- La2MgY (No. 123): r2SCAN unit cell volume 136.4 Å³, number of formula units Z 1, volume per atom 34.10 Å³
- As3Nb4P5Ta4 (No. 6): PET-MAD-S 1.6 (machine-learned potential) unit cell volume 263.2 Å³, number of formula units Z 1